Si<sub>6</sub>CSn<sub>2</sub>Ge<sub>3</sub> (space group C2); PET-OMAD-S (machine-learned potential); unit cell volume (Z = 2) 489.3 Å³; volume per atom 20.39 Å³
Nb<sub>6</sub>NiAg (space group Pm-3); HISS+SOC; volume of the conventional unit cell (Z = 1) 135.1 Å³; volume per atom 16.89 Å³